Computed values

G₀W₀@r2SCAN predicts that magnesium hydroxyfluoride [Pnma] has an onset energy of fast electron-initiated impact ionization (G0W0) of 17.91 eV, a computed G0W0 band gap used for the impact ionization rates of 9.24 eV and an onset of fast hole impact ionization (II) in one-shot GW of 18.2 eV.